DFT results

When electron carriers in orthorhombic Cu2O5Sr2 [Pbam, orthorhombic] is calculated with HSE06 + SOC, the Seebeck coefficient at 900 K and a carrier concentration of 1e+18 cm⁻³ is -174 μV/K, the Seebeck coefficient at 900 K and a carrier concentration of 1e+19 cm⁻³ is -196 μV/K, the Seebeck coefficient at 900 K and a carrier concentration of 1e+20 cm⁻³ is -221 μV/K and the Seebeck coefficient at 900 K and a carrier concentration of 1e+21 cm⁻³ is -89 μV/K.

When electron carriers in monoclinic S4SiSn2 [P21/c, monoclinic] is calculated with HSE06 + SOC, the Seebeck coefficient at 900 K and a carrier concentration of 1e+18 cm⁻³ is -702 μV/K, the Seebeck coefficient at 900 K and a carrier concentration of 1e+19 cm⁻³ is -503 μV/K, the Seebeck coefficient at 900 K and a carrier concentration of 1e+20 cm⁻³ is -306 μV/K and the Seebeck coefficient at 900 K and a carrier concentration of 1e+21 cm⁻³ is -115 μV/K.

When free holes in orthorhombic O7Sr2Ta2 [Cmc21, orthorhombic] is calculated with r²SCAN + SOC, the Seebeck coefficient at 900 K and a carrier concentration of 1e+18 cm⁻³ is 822 μV/K, the Seebeck coefficient at 900 K and a carrier concentration of 1e+19 cm⁻³ is 624 μV/K, the Seebeck coefficient at 900 K and a carrier concentration of 1e+20 cm⁻³ is 426 μV/K and the Seebeck coefficient at 900 K and a carrier concentration of 1e+21 cm⁻³ is 231 μV/K.

We ran HSE06 + SOC on electron carriers in tetragonal Ca2MgNSb [P4/mmm, tetragonal] and found that its Seebeck coefficient at 900 K and a carrier concentration of 1e+18 cm⁻³ is 14 μV/K, its Seebeck coefficient at 900 K and a carrier concentration of 1e+19 cm⁻³ is -31 μV/K and its Seebeck coefficient at 900 K and a carrier concentration of 1e+20 cm⁻³ is -89 μV/K.

When electrons in CaCu2F8 [I422] is calculated with r²SCAN + SOC, the Seebeck coefficient at 900 K and a carrier concentration of 1e+18 cm⁻³ is -838 μV/K, the Seebeck coefficient at 900 K and a carrier concentration of 1e+19 cm⁻³ is -645 μV/K, the Seebeck coefficient at 900 K and a carrier concentration of 1e+20 cm⁻³ is -447 μV/K and the Seebeck coefficient at 900 K and a carrier concentration of 1e+21 cm⁻³ is -248 μV/K.

When free holes in cubic Al6Ca4O12Te [I-43m, cubic] is calculated with HSE06 + SOC (remark: The holes are so heavy that they may hop rather than move in bands, which the calculation assumes), the Seebeck coefficient at 900 K and a carrier concentration of 1e+18 cm⁻³ is 792 μV/K, the Seebeck coefficient at 900 K and a carrier concentration of 1e+19 cm⁻³ is 593 μV/K, the Seebeck coefficient at 900 K and a carrier concentration of 1e+20 cm⁻³ is 394 μV/K and the Seebeck coefficient at 900 K and a carrier concentration of 1e+21 cm⁻³ is 188 μV/K.

When electron carriers in orthorhombic Cs2Pt3Se4 [Fmmm, orthorhombic] is calculated with HSE06 + SOC, the Seebeck coefficient at 900 K and a carrier concentration of 1e+18 cm⁻³ is -742 μV/K, the Seebeck coefficient at 900 K and a carrier concentration of 1e+19 cm⁻³ is -544 μV/K, the Seebeck coefficient at 900 K and a carrier concentration of 1e+20 cm⁻³ is -346 μV/K and the Seebeck coefficient at 900 K and a carrier concentration of 1e+21 cm⁻³ is -148 μV/K.

When electron carriers in orthorhombic ordered Cd0.5Zn0.5Se [Pmn21, orthorhombic] is calculated with HSE06 + SOC, the Seebeck coefficient at 900 K and a carrier concentration of 1e+18 cm⁻³ is -377 μV/K, the Seebeck coefficient at 900 K and a carrier concentration of 1e+19 cm⁻³ is -191 μV/K and the Seebeck coefficient at 900 K and a carrier concentration of 1e+20 cm⁻³ is -64 μV/K.

When electron carriers in orthorhombic OPb [Pnma, orthorhombic] is calculated with HSE06 + SOC, the Seebeck coefficient at 900 K and a carrier concentration of 1e+18 cm⁻³ is -611 μV/K, the Seebeck coefficient at 900 K and a carrier concentration of 1e+19 cm⁻³ is -414 μV/K, the Seebeck coefficient at 900 K and a carrier concentration of 1e+20 cm⁻³ is -226 μV/K and the Seebeck coefficient at 900 K and a carrier concentration of 1e+21 cm⁻³ is -77 μV/K.

When electrons in Ba5Bi2OTe [P4/mmm] is calculated with r²SCAN + SOC (remark: The undoped crystal's own electrons and holes change the coefficient by 10 μV/K or more up to 10¹⁹ per cm³ at 600 K and up to 10¹⁹ at 900 K, and the second set's often at heavier doping and lower temperature too. Those values, of which some even have their sign reversed, hang on the gap, and on giving electrons and holes the same relaxation time. r2SCAN usually makes a gap too narrow), the Seebeck coefficient at 900 K and a carrier concentration of 1e+19 cm⁻³ is -148 μV/K, the Seebeck coefficient at 900 K and a carrier concentration of 1e+20 cm⁻³ is -190 μV/K and the Seebeck coefficient at 900 K and a carrier concentration of 1e+21 cm⁻³ is -104 μV/K.

When free holes in hexagonal AsGaOSr [P63mc, hexagonal] is calculated with HSE06 + SOC, the Seebeck coefficient at 900 K and a carrier concentration of 1e+18 cm⁻³ is 608 μV/K, the Seebeck coefficient at 900 K and a carrier concentration of 1e+19 cm⁻³ is 412 μV/K, the Seebeck coefficient at 900 K and a carrier concentration of 1e+20 cm⁻³ is 234 μV/K and the Seebeck coefficient at 900 K and a carrier concentration of 1e+21 cm⁻³ is 101 μV/K.

We ran HSE06 + SOC on electron carriers in tetragonal ordered HgTe0.25Se0.5S0.25 [I-42m, tetragonal] and found that its Seebeck coefficient at 900 K and a carrier concentration of 1e+18 cm⁻³ is -63 μV/K and its Seebeck coefficient at 900 K and a carrier concentration of 1e+19 cm⁻³ is -86 μV/K.